Computed values

[derived from the RPA on formation and cohesion (on r2SCAN's orbitals)] LiHf2H6 (Immm): formation energy per hydrogen atom in the random phase approximation = -0.623 eV